Computed values

| Crystal | Symmetry | System | Functional | Result |
|---|---|---|---|---|
| MoSTe | C2/m | on the lattice of HfSTe | rev-vdW-DF2 | magnetic moment per atom 0.00 μ_B/atom |
| hexagonal ZnO(11-20) on top of tetragonal HfO2(100), fit 2 | - | - | r2SCAN+rVV10 | separation work 1.47 J/m²; minimum interfacial distance 1.84 Å; interfacial dipole 0.954 eV |
| ZrNbCo | No. 70 | - | r2SCAN | imaginary part of the interband dielectric function at 0.5 eV 123; imaginary part of the interband dielectric function at 0.75 eV 81; imaginary part of the interband dielectric function at 1 eV 69; imaginary part of the interband dielectric function at 1.25 eV 47; imaginary part of the interband dielectric function at 1.5 eV 36; imaginary part of the interband dielectric function at 2 eV 25 |
| Rb3TlCl6 | P21/c | - | r2SCAN+rVV10 | B/G ratio 2.20; longitudinal speed of sound 2.90 km s⁻¹; sound velocity v_T (shear mode) 1.54 km s⁻¹; mean sound speed 1.72 km s⁻¹; Debye temperature θ_D 164 K; minimal lattice thermal conductivity (k_min) 0.34 W/(m K) |
| Nb2Mo2AlC3 | No. 194 | - | r2SCAN | formation energy per atom -0.42 eV per atom |
| Al7S10 | R32 | holes | r2SCAN with spin–orbit coupling | maximum S²σ/τ at 300 K 7.4 ×10¹⁰ W/(m K² s); maximum S²σ/τ at 600 K 10 ×10¹⁰ W/(m K² s); maximum S²σ/τ at 900 K 13 ×10¹⁰ W/(m K² s) |
| zircon-type EuVO4 | - | - | r2SCAN | Eu spin moment 5.95 μ_B |
| ScZr3Pd4 | No. 139 | - | r2SCAN | (ρλ)_max (worst transport axis) 13.8 ×10⁻¹⁶ Ω m² |